Simulation summary

We ran r2SCAN + SOC on p-type conduction in Sc2Ti2O7 in C2/m and found that its maximum PF/τ at 300 K is 25 ×10¹⁰ W/(m K² s), its maximum PF/τ at 600 K is 38 ×10¹⁰ W/(m K² s) and its maximum PF/τ at 900 K is 41 ×10¹⁰ W/(m K² s).